DFT results

Crystal & Symmetry & Method & Result \\
\hline
LiRhF$_4$ & #109 & r²SCAN & cell volume V 262.8 Å³; number of formula units Z 4 \\
LaBiO$_4$ & #15 & r²SCAN & cell volume V (Z = 4) 356.6 Å³ \\
CaMgBi & #139 & optB86b-vdW & cell volume V 333.9 Å³; number of formula units Z 4 \\
CdHg$_3$Zn$_4$Se$_8$ & #156 & Hartree-Fock & cell volume V (16 atoms) 452.4 Å³; volume per atom 28.27 Å³ \\
KLaTi$_2$O$_6$ & #121 & r2SCAN+rVV10 & cell volume V 235.5 Å³; number of formula units Z 2 \\
tetragonal HfO$_2$ & - & PW91 & cell volume V 67.81 Å³; number of formula units Z 2 \\
AuAg5 & P4/mmm & PET-OMAD-S (machine-learned potential) & cell volume V (6 atoms) 99.85 Å³ \\
Rb$_3$KCu$_4$O$_4$ & #44 & HSE & cell volume V (24 atoms) 571.5 Å³; volume per atom 23.81 Å³ \\
ZnO & F-43m & SCAN & cell volume V 94.54 Å³; number of atoms in the cell 8 \\
RaSbO$_2$Br & #63 & r²SCAN & cell volume V (Z = 4) 478.6 Å³; volume per atom 23.93 Å³ \\
InGeBi & #8 & HSE & cell volume V 317.0 Å³; number of atoms in the cell 12 \\
Ag$_9$Pd$_5$ & #156 & PET-OMAD-S (machine-learned potential) & cell volume V 221.8 Å³; number of formula units Z 1; volume per atom 15.84 Å³ \\
KCu$_4$S$_3$ & #123 & r²SCAN & cell volume V 138.1 Å³; number of formula units Z 1 \\
Ga$_2$TeSe$_2$ & #44 & HSE06+D3 & cell volume V 255.9 Å³; number of formula units Z 2; volume per atom 25.59 Å³ \\
TiIr & #123 & GGA-PBE & cell volume V (2 atoms) 30.20 Å³ \\
LuRu3SiB & P6/mmm & r²SCAN & cell volume V (Z = 2) 171.4 Å³ \\
Al$_3$P$_2$Sb & #8 & HISS & cell volume V (24 atoms) 550.6 Å³ \\
MnSbS$_2$Br & #12 & r2SCAN+rVV10 & cell volume V 456.4 Å³; number of formula units Z 4 \\
C$_5$FeO$_5$ & #15 & rVV10 & cell volume V (44 atoms) 666.7 Å³ \\
Sr2HgSn & Fm-3m & PET-OMAD-S (machine-learned potential) & cell volume V (16 atoms) 499.7 Å³ \\
GaIn$_2$Sb$_3$ & #156 & GGA-PBEsol & cell volume V (Z = 1) 195.8 Å³ \\
TiCu3 & Fm-3m & AM05 & cell volume V 199.1 Å³; number of formula units Z 4 \\
K$_3$Lu(PO$_4$)$_2$ & #11 & r²SCAN & cell volume V (28 atoms) 404.0 Å³ \\
Sc$_8$Ni$_3$ & #12 & r²SCAN & cell volume V 428.6 Å³; number of atoms in the cell 22 \\
zinc-blende SnC & - & r²SCAN & cell volume V (8 atoms) 127.9 Å³; volume per atom 15.99 Å³ \\
Cs$_2$NaAcI$_6$ & #26 & r2SCAN+rVV10 & cell volume V (20 atoms) 912.4 Å³; volume per atom 45.62 Å³ \\
BiNi$_2$AlO$_6$ & #146 & r2SCAN+U+rVV10 & cell volume V (hexagonal axes, 30 atoms) 312.6 Å³ \\
BaYAg$_2$ & #123 & HSE & cell volume V (4 atoms) 116.0 Å³ \\
ZrNiGeSi & #31 & PET-OMat-S (machine-learned potential) & cell volume V 123.3 Å³; number of atoms in the cell 8 \\
MgOsO4 & Cmmm & r²SCAN & cell volume V 130.0 Å³; number of formula units Z 2 \\
Ca2Pd2Cu & Immm & r²SCAN & cell volume V 205.4 Å³; number of atoms in the cell 10 \\
La$_2$IrGe$_2$ & #141 & r²SCAN & cell volume V 980.4 Å³; number of formula units Z 8 \\